When triclinic Li2CeAlH8 (P-1, no. 2) is calculated with r2SCAN, the net moment per formula unit is 1.00 μB.
We ran r²SCAN+rVV10 on tetragonal Mg4As2O (I4/mmm, no. 139) and found that its total spin moment is 0.00 μB per formula unit.
When nevskite (BiSe) (P-3m1) is calculated with rev-vdW-DF2, the total spin moment is 0.00 μB per formula unit.
We ran r²SCAN+rVV10 on Cs3RbNi2O4 (Amm2) (remark: another spin order may be lower) and found that its magnetic moment per formula unit is 4.0 μB.
When Li2Mn2GaTe5 (P1) is calculated with r2SCAN, the magnetic moment is 9.0 μB per formula unit.
When PbCdBr3 (P-3m1) is calculated with r²SCAN+rVV10, the net magnetic moment is 0.00 μB per formula unit.
We ran r²SCANh on monoclinic KNa11BiNb3O16 (Cm, no. 8) and found that its magnetic moment is 0.00 μB per formula unit.
We ran r2SCAN on hexagonal SmPtAs (P6_3/mmc, no. 194) (remark: 4f moments left out) and found that its magnetic moment per formula unit is 0.00 μB.
When tetragonal Bi2CuO4 (P4/ncc, no. 130) is calculated with mBEEF (remark: not the ground state), the magnetic moment per formula unit is 1.00 μB.
We ran r2SCAN on cubic Dy3Ni6Si2 (Im-3m, no. 229) (remark: 4f moments left out) and found that its total spin moment per formula unit is 0.00 μB.
When orthorhombic La3PtSn3 (Pmmn, no. 59) is calculated with r2SCAN, the net magnetisation per formula unit is 0.00 Bohr magnetons.
When tetragonal FeWO4Cl (P4/nmm, no. 129) is calculated with r²SCAN+U+rVV10, the net moment per formula unit is 0.00 μB.
We ran r²SCAN+U on La7AgMn8O24 (Pm-3m) and found that its net magnetic moment is 30.0 μB per formula unit.
When monoclinic CuPdCo4Pt2 (P2/m, no. 10) is calculated with WC (remark: another spin order may be lower), the magnetic moment per formula unit is 7.93 μB.
We ran r2SCAN on TiVGaC (P-3m1) and found that its net moment is 0.00 μB/formula unit.
We ran r2SCAN on hexagonal LiHg (P6_3/mmc, no. 194) and found that its net moment is 0.00 μB/formula unit.